| crystal | space group | case | functional | remark | result |
|---|---|---|---|---|---|
| Rh3In | I4/mmm | - | vdW-DF3-opt2 | - | density of states within about 0.2 eV of the Fermi energy 1.068 states/eV per atom; mean carrier speed at the Fermi energy 1.922 10⁵ m/s |
| RhAl4 | R-3m | - | DFT (r2SCAN) | - | density of states within about 0.2 eV of the Fermi energy 0.470 states/eV per atom |
| Rh5Mg | Cmmm | - | hybrid DFT (HSE06) | - | density of states within about 0.2 eV of the Fermi energy 0.863 states/eV per atom |
| W2N | P6_3/mmc | biaxially strained by +4.5% in the (10-10) plane | r²SCAN+SOC | - | density of states within about 0.2 eV of the Fermi energy 0.506 states/eV per atom; E(ε) − E(0) 82.62 meV atom⁻¹; average in-plane stress (tensile positive) 22.06 GPa |
| IrPtNiSi3 | Pmm2 | - | hybrid DFT (HSE06) | - | density of states within about 0.2 eV of the Fermi energy 0.264 states/eV per atom |
| Y4ScCu5 | P4/mmm | (110) facet, 4.8 Å thick film | hybrid DFT (HSE06) | doubtful | density of states within about 0.2 eV of the Fermi energy 0.617 states/eV per atom |
| ordered RuGe0.5Sn0.5 | P4/mmm | (110) facet, 4.4 Å thick film | hybrid DFT (HSE06) | - | density of states within about 0.2 eV of the Fermi energy 0.534 states/eV per atom |
| AgHgBi2As2 | Pm | - | hybrid DFT (HSE06) | - | density of states within about 0.2 eV of the Fermi energy 0.351 states/eV per atom |
| WTa6 | I4/mmm | on the lattice of WMo6 | DFT-PBEsol | doubtful | density of states within about 0.2 eV of the Fermi energy 1.001 states/eV per atom |
| Zr4AuZn3 | P4/mmm | - | HSEsol | - | density of states within about 0.2 eV of the Fermi energy 0.461 states/eV per atom |
| Mo3Rh2Co | P-6m2 | - | DFT (r2SCAN) | - | density of states within about 0.2 eV of the Fermi energy 0.952 states/eV per atom; spin polarization P close to the Fermi level -4.47 %; largest on-site spin moment 1.288 Bohr magnetons |
| Ta4NiCo | I422 | +0.5% [001] uniaxial strain | revTPSS | - | density of states within about 0.2 eV of the Fermi energy 0.945 states/eV per atom |
| Zr2Ti3Ir | R-3m | - | MS-PBEl | - | density of states within about 0.2 eV of the Fermi energy 1.149 states/eV per atom |
| MnFe3Co | Imm2 | (110) surface, 6.0 Å film | mBEEF | - | density of states within about 0.2 eV of the Fermi energy 1.078 states/eV per atom; spin polarization P close to the Fermi level -67.48 %; largest on-site spin moment 3.469 Bohr magnetons |
| Hf2MoAg | P4/mmm | - | DFT (LDA) | - | density of states within about 0.2 eV of the Fermi energy 0.774 states/eV per atom; mean carrier speed at the Fermi energy 4.191 10⁵ m/s |
| HfTiMoZn | F-43m | - | r²SCAN+rVV10 | - | density of states within about 0.2 eV of the Fermi energy 0.877 states/eV per atom; mean carrier speed at the Fermi energy 3.361 10⁵ m/s |
| CoAu5 | P4/mmm | (110) facet, 8.1 Å thick film | hybrid DFT (HSE06) | doubtful: the cells may be in different spin or electronic states, so their differences needn't come from the stated change | density of states within about 0.2 eV of the Fermi energy 0.291 states/eV per atom; spin polarization P close to the Fermi level -9.74 %; largest on-site spin moment 2.069 Bohr magnetons |
| Fe2CoIr6 | P-31m | +4.5% (0001) biaxial strain, out-of-plane dimension fixed | DFT (r2SCAN) | - | density of states within about 0.2 eV of the Fermi energy 0.884 states/eV per atom; spin polarization P close to the Fermi level -0.48 %; largest on-site spin moment 3.299 Bohr magnetons; E(ε) − E(0) 110.3 meV atom⁻¹; average in-plane stress (tensile positive) 25.41 GPa |
| Au8ZnAl2 | P-1 | (001) surface, 19.8 Å film | DFT-PBEsol | doubtful: the cells may differ in a second way, such as a distortion that only some of them made, so their differences needn't come from the stated change | density of states within about 0.2 eV of the Fermi energy 0.310 states/eV per atom |
| TiAlV2C4 | C2/m | - | HSEsol | - | density of states within about 0.2 eV of the Fermi energy 0.212 states/eV per atom |
| Zr4CN | Cmmm | - | DFT (r2SCAN) | - | density of states within about 0.2 eV of the Fermi energy 0.570 states/eV per atom |
| RuB | P-6m2 | +3.6% biaxial strain in the (11-20) plane | hybrid DFT (HSE06) | - | density of states within about 0.2 eV of the Fermi energy 0.216 states/eV per atom; mean carrier speed at the Fermi energy 8.221 10⁵ m/s; E(ε) − E(0) 57.06 meV atom⁻¹; average in-plane stress (tensile positive) 24.48 GPa |
| LaAuCu2 | R3m | - | DFT (r2SCAN) | - | density of states within about 0.2 eV of the Fermi energy 0.602 states/eV per atom; mean carrier speed at the Fermi energy 4.633 10⁵ m/s; total energy with respect to the Amm2 structure 26.13 meV atom⁻¹ |
| HfTiPd2W2 | Imm2 | under uniaxial strain of +2.25% in the [010] direction, other dimensions fixed | DFT (r2SCAN) | - | density of states within about 0.2 eV of the Fermi energy 1.040 states/eV per atom; E(ε) − E(0) 8.835 meV atom⁻¹; uniaxial stress σ (positive in tension) 6.825 GPa |
| rock-salt InP | - | -1.5% (001) biaxial strain, out-of-plane dimension fixed | MS2 | - | density of states within about 0.2 eV of the Fermi energy 0.487 states/eV per atom; mean carrier speed at the Fermi energy 7.104 10⁵ m/s |
| CuAgGaBO4 | I-4 | - | r²SCAN+D4 | - | density of states within about 0.2 eV of the Fermi energy 0.458 states/eV per atom |
| CeSF | P4/nmm | biaxially strained by -0.75% in the (001) plane | DFT (r2SCAN) | doubtful: the average over energy may be far from the value at the Fermi level itself, and can even change the other way | density of states within about 0.2 eV of the Fermi energy 1.536 states/eV per atom |
| Ta4Re | I4/m | at 15 GPa | v2-sregTM | - | density of states within about 0.2 eV of the Fermi energy 0.746 states/eV per atom |
| BaNbS3 | Pm-3m | - | DFT (r2SCAN) | - | density of states within about 0.2 eV of the Fermi energy 0.279 states/eV per atom |
| In2GaAsBi2 | Imm2 | - | r²SCAN+D3(BJ) | - | density of states within about 0.2 eV of the Fermi energy 0.064 states/eV per atom |
| LaTi3 | P-6m2 | - | DFT (r2SCAN) | - | density of states within about 0.2 eV of the Fermi energy 1.097 states/eV per atom; direction-averaged ω_p 3.884 eV; in-plane Drude plasma frequency 4.438 eV; c-axis Drude plasma frequency 2.424 eV; direction-averaged ρλ 11.61 10⁻¹⁶ Ω m²; product of resistivity and electron mean free path in the ab plane 9.203 10⁻¹⁶ Ω m² |
| Ir4Co5 | - | (110) slab, ~11 Å thick ({100} of the parent cubic lattice) | DFT-PBEsol | - | density of states within about 0.2 eV of the Fermi energy 1.555 states/eV per atom; spin polarization P close to the Fermi level -23.58 %; largest on-site spin moment 1.507 Bohr magnetons |